First-principles data

La2O3 glass, La-site Ni / hybrid DFT (HSE06) (remark: this method failed its lab check; a learned potential made the glass) / standard deviation over sites of the transition level above valence band (+1/0): 0.36 eV / standard deviation over sites of the transition level above valence band (0/-1): 0.20 eV / standard deviation over sites of the transition level above valence band (-1/-2): 0.38 eV / standard deviation over sites of the transition level above valence band (+1/-1): 0.15 eV